Q: What does r²SCAN give for Pt2MnGe (Cmcm)?
A: The electrons per atom (filled shells, Ge 4p) is 2.9 and the band centre from the Fermi level (filled shells, Ge 4p) is -4.95 eV.

Q: What does r²SCAN+rVV10 give for C14H15BrN2O2 (#5)?
A: The electrons per atom (filled shells, C 2p) is 2.7, the band centre from the valence band top (filled shells, C 2p) is -4.94 eV, the electrons per atom (filled shells, H 1s) is 0.7, the band centre from the valence band top (filled shells, H 1s) is -5.29 eV, the electrons per atom (filled shells, O 2p) is 4.6 and the band centre from the valence band top (filled shells, O 2p) is -3.24 eV.

Task: estimate the r²SCAN result for the copper iron sulfide CuFeS4 (#10).
Answer: electrons per atom (filled shells, Cu 3d) 9.6, band centre from the Fermi level (filled shells, Cu 3d) -2.84 eV, electrons per atom (filled shells, Fe 3d) 6.8, band centre from the Fermi level (filled shells, Fe 3d) -1.94 eV, electrons per atom (filled shells, S 3p) 4.4 and band centre from the Fermi level (filled shells, S 3p) -4.96 eV

Task: estimate the r²SCAN result for the Sc-Hf-Zr compound Sc4Hf2Zr (#71).
Answer: electrons per atom (filled shells, Sc 3d) 1.8, band centre from the Fermi level (filled shells, Sc 3d) -0.93 eV, electrons per atom (filled shells, Hf 5d) 3.2, band centre from the Fermi level (filled shells, Hf 5d) -1.27 eV, electrons per atom (filled shells, Zr 4d) 3.0 and band centre from the Fermi level (filled shells, Zr 4d) -1.44 eV

Task: estimate the r²SCAN+rVV10 result for the bismuth tin selenide BiSn4Se5 (#79).
Answer: electrons per atom (filled shells, Bi 6s) 2.0, band centre from the Fermi level (filled shells, Bi 6s) -11.42 eV, electrons per atom (filled shells, Bi 6p) 2.5, band centre from the Fermi level (filled shells, Bi 6p) -4.08 eV, electrons per atom (filled shells, Sn 5s) 1.9 and band centre from the Fermi level (filled shells, Sn 5s) -6.78 eV

Q: What does r²SCAN give for the Ir-Pd-Pt compound IrPdPt3 (#2)?
A: The electrons per atom (filled shells, Ir 5d) is 7.8, the band centre from the Fermi level (filled shells, Ir 5d) is -3.47 eV, the electrons per atom (filled shells, Pd 4d) is 9.2, the band centre from the Fermi level (filled shells, Pd 4d) is -2.93 eV, the electrons per atom (filled shells, Pt 5d) is 8.9 and the band centre from the Fermi level (filled shells, Pt 5d) is -3.60 eV.

Q: What does r²SCAN+rVV10 give for the thallium manganese neptunium selenide Tl2MnNp2Se6 (#12)?
A: The electrons per atom (filled shells, Tl 6s) is 1.9, the band centre from the valence band top (filled shells, Tl 6s) is -4.47 eV, the electrons per atom (filled shells, Tl 6p) is 0.9, the electrons per atom (filled shells, Mn 3d) is 5.3, the band centre from the valence band top (filled shells, Mn 3d) is -2.93 eV and the electrons per atom (filled shells, Np 6d) is 2.3.

Task: estimate the r²SCAN result for the V-Cu-Ga compound V2Cu3Ga8 (#220).
Answer: electrons per atom (filled shells, Ga 4p) 2.2 and band centre from the Fermi level (filled shells, Ga 4p) -3.66 eV

Q: What does r²SCAN give for the Sr-Ag-Zn-In compound SrAg2ZnIn (#44)?
A: The electrons per atom (filled shells, Ag 4d) is 9.9, the band centre from the Fermi level (filled shells, Ag 4d) is -5.01 eV, the electrons per atom (filled shells, Zn 3d) is 10, the band centre from the Fermi level (filled shells, Zn 3d) is -7.49 eV, the electrons per atom (filled shells, In 5s) is 1.6 and the band centre from the Fermi level (filled shells, In 5s) is -5.44 eV.

Task: estimate the r²SCAN result for Hf2Ni2Cu2InAl (#115).
Answer: electrons per atom (filled shells, In 5s) 1.1, band centre from the Fermi level (filled shells, In 5s) -6.87 eV, electrons per atom (filled shells, In 5p) 2.7, band centre from the Fermi level (filled shells, In 5p) -3.32 eV, electrons per atom (filled shells, Al 3p) 2.7 and band centre from the Fermi level (filled shells, Al 3p) -3.29 eV

Q: What does r²SCAN give for ErNi2Al3 (P6/mmm)?
A: The electrons per atom (filled shells, Er 5d) is 2.2, the band centre from the Fermi level (filled shells, Er 5d) is -2.68 eV, the electrons per atom (filled shells, Ni 3d) is 8.9, the band centre from the Fermi level (filled shells, Ni 3d) is -2.28 eV, the electrons per atom (filled shells, Al 3p) is 2.4 and the band centre from the Fermi level (filled shells, Al 3p) is -3.57 eV.

Q: What does r²SCAN+U give for the yttrium uranium fluoride YUF6 (#225)?
A: The electrons per atom (filled shells, Y 4d) is 0.9, the band centre from the valence band top (filled shells, Y 4d) is -7.38 eV, the electrons per atom (filled shells, U 6d) is 0.8, the band centre from the valence band top (filled shells, U 6d) is -7.32 eV, the electrons per atom (filled shells, U 5f) is 3.2 and the band centre from the valence band top (filled shells, U 5f) is -0.02 eV.